First-principles data

RbMgBi (P4/nmm) | Boltzmann equation in r2SCAN+rVV10 | mean lattice thermal conductivity in r2SCAN with dispersion forces at 300 K: 3.29 W/(m K)
antifluorite Na<sub>2</sub>O | PBEsol | longitudinal speed of sound in a polycrystal: 6.131 km/s | transverse speed of sound in a polycrystal: 3.636 km/s | elastic Debye temperature: 496.4 K
LiVMo<sub>3</sub>O<sub>12</sub> (R3) | a learned potential, harmonic, on a structure that the potential relaxed and DFT didn't | lowest optical phonon at Γ (negative if imaginary) by a learned potential: 59 cm⁻¹ | highest phonon at Γ without the LO shift by a learned potential: 989 cm⁻¹ | lowest phonon among the waves that double the cell (negative if imaginary) by a learned potential: -42 cm⁻¹ | most imaginary phonon (negative, or 0 if there is none) by a learned potential: -42 cm⁻¹ | top of the phonon spectrum by a learned potential: 990 cm⁻¹
InSb<sub>2</sub>O<sub>6</sub> (P-31m) | anisotropic Eliashberg theory in r2SCAN | superconducting temperature by anisotropic Eliashberg theory in r2SCAN: 25.4 K
NiCo<sub>2</sub>TeO<sub>6</sub> (R3) | r2SCAN+U | volume: 10.7 Å³ per atom
V<sub>2</sub>MoO<sub>8</sub> (010) (Pmn2<sub>1</sub>) | band alignment in G0W0 (on r2SCAN's bands) | surface ionisation energy by G0W0: 9.13 eV | surface electron affinity by G0W0 at the most stable face: 6.41 eV
Sr2PdSe3 (Immm) | PBEsol | lowest optical phonon at the zone centre (negative if imaginary): -64.63 cm⁻¹
Sn7Si5 (P3m1), -3% biaxial strain in the (0001) plane | LAK | density of states within about 0.4 eV of the Fermi level: 0.109 states/eV per atom | mean in-plane stress, positive in tension: -3.942 GPa
Li2SnSiS4 (Cm) | r2SCAN+rVV10 | magnetic moment: 0.00 μB per atom
ZnIn<sub>2</sub>ZrS<sub>4</sub> (P2/m) | r2SCAN+rVV10 | density: 4.89 g/cm³ | cohesive energy: 4.10 eV/atom
RuIr (P-6m2) | LDA | volume: 13.4 Å³ per atom
MgZnO<sub>2</sub> (11-20) (P3m1), 8.2 Å film | PBE (remark: doubtful: it includes the strain energy of another functional's geometry) | surface energy: 1.31 J/m²
MnV<sub>2</sub>Cl<sub>6</sub> (Pnn2) | r2SCAN+U+rVV10 | largest atomic moment: 4.50 μB | magnetisation: 0.30 T | lead of parallel spins over the best other order: -87 meV per magnetic atom
Ta2CN2 (P-4m2) | r2SCAN | theoretical band gap: 0.00 eV
Sr(OH)2 (P-3m1) | r2SCAN+rVV10 | formation energy: -1.99 eV per atom; vs measured: Sr(OH)2 (Pnma): formation enthalpy = -959.4 kJ/mol (298 K)
HBO2 (R-3m) | HSE06 | formation energy: -1.24 eV per atom; vs measured: HBO2 (phase not stated): formation enthalpy = -794.25 kJ/mol (298.15 K)